First-principles data

Within DFT (r2SCAN), Al3Ca on a-HfO2 (remark: a learned potential made the glass) is found to have a work function of the parted electrode of 2.788 eV and a unrelaxed work of separation of 2.040 J/m².
Within DFT (r2SCAN), AgNi on amorphous HfO2 (remark: a learned potential made the glass) is found to have a work function of the parted electrode of 4.24 eV and a unrelaxed work of separation of 0.786 J/m².
SbTa on a-Al2O3 was studied in DFT (r2SCAN) (remark: a learned potential made the glass), where its work function of the parted electrode equals 4.52 eV and its unrelaxed work of separation equals 0.194 J/m².